First-principles data

1. Sr2CrRuO5 (I4mm): r2SCAN meta-GGA conventional cell volume 236.2 Å³, number of atoms in the cell 18
2. V9Ir (C2/m): SevenNet-0 (machine-learned potential) cell volume V (Z = 2) 268.9 Å³, volume per atom 13.44 Å³